Calculated properties

r²SCAN predicts that intermetallic SrMgAlSn₂ (#119) has an E_form of -0.37 eV per atom.